First-principles data

PBEsol+DMFT predicts that the (100) surface of ZrTiAg (P4/nmm) (10.4 Å film) has an electronic specific heat coefficient of 11.523 mJ/(mol K²).

PBEsol+DMFT predicts that CoRh2Pd (I-4m2, No. 119) has an electronic specific heat coefficient of 44.52 mJ/(mol K²).

PBEsol+DMFT predicts that PdPtSn2 (Pmn21) has an electronic specific heat coefficient of 2.696 mJ/(mol K²).

PBEsol+DMFT predicts that BaNi2Si (P63/mmc, No. 194) has an electronic specific heat coefficient of 8.988 mJ/(mol K²).

PBEsol+DMFT gives ordered Hf0.5Ti0.5Te3 (Pm, No. 6) an electronic specific heat coefficient of 2.836 mJ/(mol K²).

PBEsol+DMFT gives Fe3B (triiron boride) (Pnma, No. 62) (biaxial ε∥ = +1%, (010) plane) an electronic specific heat coefficient of 48.96 mJ/(mol K²).

PBEsol+DMFT predicts that TiW2TaCo8 (P3m1, No. 156) has an electronic specific heat coefficient of 77.34 mJ/(mol K²).

PBEsol+DMFT predicts that Ba2TiS2Te2 (I4/mmm, No. 139) has an electronic specific heat coefficient of 2.198 mJ/(mol K²).

PBEsol+DMFT gives Ba2CuO3 (Immm, No. 71) an electronic specific heat coefficient of 1.974 mJ/(mol K²).

PBEsol+DMFT gives V3Ni (Pm-3n) an electronic specific heat coefficient of 18.840 mJ/(mol K²).

PBEsol+DMFT gives MgZrRu4 (F-43m, No. 216) an electronic specific heat coefficient of 21.576 mJ/(mol K²).

PBEsol+DMFT gives Mg2MnN3 (P-1, No. 2) (-2% uniaxial strain parallel to [001]) an electronic specific heat coefficient of 15.576 mJ/(mol K²).

PBEsol+DMFT predicts that VMo (Cmmm, No. 65) has an electronic specific heat coefficient of 4.532 mJ/(mol K²).

PBEsol+DMFT predicts that Fe2CoSi (C2/m, No. 12) has an electronic specific heat coefficient of 82.12 mJ/(mol K²).

PBEsol+DMFT gives TiPdIn (Cmcm) (on the lattice of HfPdIn) an electronic specific heat coefficient of 10.536 mJ/(mol K²).

PBEsol+DMFT predicts that Sc3TiAu4 (P4/mmm, No. 123) (at the lattice parameters of Sc3TiIr4) has an electronic specific heat coefficient of 18.016 mJ/(mol K²).